{"formula": "Ti₃Si", "sg": "Cmcm, #63", "xc": "PBEsol+DMFT", "linear specific heat coefficient γ [mJ/(mol K²)]": 8.912}
{"formula": "(101̄0) Zr₃IrNi₂Zn₃ surface", "sg": "P6̄2m, #189", "case": "t_film = 6.1 Å", "xc": "PBEsol+DMFT", "linear specific heat coefficient γ [mJ/(mol K²)]": 25.812}
{"formula": "SrPdCuAsSb", "sg": "P4/nmm", "xc": "PBEsol+DMFT", "linear specific heat coefficient γ [mJ/(mol K²)]": 4.005}
{"formula": "(110) TiNb₂Mo surface", "sg": "Fm3̄m, #225", "case": "t_film = 4.5 Å", "xc": "PBEsol+DMFT", "linear specific heat coefficient γ [mJ/(mol K²)]": 15.340}
{"formula": "ZrTiAg", "sg": "I4mm", "xc": "PBEsol+DMFT", "linear specific heat coefficient γ [mJ/(mol K²)]": 4.344}
{"formula": "Co₄Si", "sg": "I4/m, #87", "case": "-1.5% [001] uniaxial strain, lateral dimensions fixed", "xc": "PBEsol+DMFT", "linear specific heat coefficient γ [mJ/(mol K²)]": 33.090}
{"formula": "Cu₂BiO₄", "sg": "I4₁/a, #88", "xc": "PBEsol+DMFT", "linear specific heat coefficient γ [mJ/(mol K²)]": 20.195}
{"formula": "Nb₃RuCN₂", "sg": "Imm2, #44", "xc": "PBEsol+DMFT", "linear specific heat coefficient γ [mJ/(mol K²)]": 9.296}
{"formula": "Ir₈Pd", "sg": "I4/mmm, #139", "xc": "PBEsol+DMFT", "linear specific heat coefficient γ [mJ/(mol K²)]": 22.437}
{"formula": "Co3Pt3Ni", "sg": "R3m", "xc": "PBEsol+DMFT", "linear specific heat coefficient γ [mJ/(mol K²)]": 109.69}
{"formula": "TaNiP", "sg": "P6̄m2, #187", "xc": "PBEsol+DMFT", "linear specific heat coefficient γ [mJ/(mol K²)]": 1.008}
{"formula": "Zr₆MnSn₂", "sg": "P6̄2m, #189", "case": "at p = 6 GPa", "xc": "PBEsol+DMFT", "linear specific heat coefficient γ [mJ/(mol K²)]": 27.234}